uranium monoxide in Fm-3m, #225
functional: optB88-vdW
magnetic moment: 2.07 μB/formula unit

LiThGeH in P-6m2, #187
functional: DFT (r2SCAN)
magnetic moment: 0.00 μB/formula unit

RbCrCl<sub>3</sub> in Pm-3m, #221
functional: DFT (r2SCAN)
magnetic moment: 4.0 μB/formula unit

RbThF5 in C2/c
functional: DFT (r2SCAN)
magnetic moment: 0.00 μB/formula unit

OsTlI<sub>6</sub> in R-3m, #166
functional: DFT (PBEsol)
magnetic moment: 0.00 μB/formula unit

Sb4Te2S in R-3m
functional: hybrid DFT (HSE06)
magnetic moment: 0.00 μB/formula unit

In<sub>2</sub>V<sub>2</sub>O<sub>7</sub> in Cm, #8
functional: r²SCAN+U
magnetic moment: 2.00 μB/formula unit

ScAsSe in Pnma, #62
functional: DFT (r2SCAN)
magnetic moment: 0.00 μB/formula unit

UMn2Tl3Se6 in C2/m, No. 12
functional: r²SCAN+rVV10
magnetic moment: 11.00 μB/formula unit

potassium cyanide in R3m, #160
functional: DFT (r2SCAN)
magnetic moment: 0.00 μB/formula unit

NbCoBe4 in P-6m2
functional: DFT (r2SCAN)
magnetic moment: 0.00 μB/formula unit

LiCo<sub>2</sub>GaO<sub>4</sub> in I-42m, #121
functional: HISS
remark: not the ground state
magnetic moment: 6.0 μB/formula unit

Li<sub>2</sub>Ni<sub>31</sub>O<sub>32</sub> in R-3m, #166
functional: DFT (r2SCAN)
magnetic moment: 2.00 μB/formula unit

In<sub>2</sub>Al<sub>3</sub>P<sub>5</sub> in I-4m2, #119
functional: r²SCAN+rVV10
magnetic moment: 0.00 μB/formula unit

nickel oxide in Fm-3m, #225
functional: DFT (PBE)
remark: not the ground state
magnetic moment: 1.77 μB/formula unit

BiAuTe3 in R3m
functional: r²SCAN+D4
magnetic moment: 0.00 μB/formula unit

Sr<sub>2</sub>ZnAs<sub>2</sub> in Pmmn, #59
functional: r²SCAN+rVV10
magnetic moment: 0.00 μB/formula unit

Cu2Zn3(AsO4)4 in P1
functional: r²SCAN+U
magnetic moment: 0.00 μB/formula unit

Al2Se3 in R-3c
functional: DFT (r2SCAN)
magnetic moment: 0.00 μB/formula unit

La2CoAlO6 in P4/mmm
functional: DFT (PBEsol)
remark: another spin order may be lower
magnetic moment: 1.18 μB/formula unit

Ta<sub>2</sub>VN<sub>5</sub> in P2<sub>1</sub>/m, #11
functional: DFT (r2SCAN)
magnetic moment: 0.00 μB/formula unit

Rb3SbF6 in P21/c
functional: r²SCAN+rVV10
magnetic moment: 0.00 μB/formula unit

Li<sub>4</sub>Fe<sub>5</sub>MoO<sub>10</sub> in P-1, #2
functional: r²SCAN+U
remark: the magnetic order is undecided
magnetic moment: 20.0 μB/formula unit

CsBiO<sub>3</sub> in R-3, #148
functional: DFT (r2SCAN)
magnetic moment: 0.00 μB/formula unit